First-principles data

C on O's site in SrAl4O7 (C2/c) (site 8f at 0.19 0.45 0.1) was studied in r2SCAN with HSE06 band edges, where its transition level above valence band (-1/-2) equals 4.44 eV and its transition level below conduction band (-1/-2) equals 1.11 eV.

Within HSE, Zn substituting for Al adjacent to the Cu interstitial in corundum (Al2O3) (remark: Zn_Al–Cu_i can rearrange into a lower defect) is found to have a transition level above valence band (+1/0) of 3.16 eV and a transition level below conduction band (+1/0) of 4.95 eV.

Within HSE, C substituting for N in LiSi2N3 (Cmc21) (site 8b at 0.2 0.36 0.13) is found to have a transition level above valence band (+1/0) of 0.15 eV, a transition level below conduction band (+1/0) of 6.35 eV, a transition level above valence band (0/-1) of 1.92 eV and a transition level below conduction band (0/-1) of 4.58 eV.

Zn substituting for Sb in orthorhombic Sb2Se3 (Pnma) (site 4c at 0.03 0.25 0.17) was studied in r2SCAN+rVV10 with HSE06 band edges, where its transition level above valence band (+1/-1) equals 0.32 eV and its transition level below conduction band (+1/-1) equals 1.09 eV.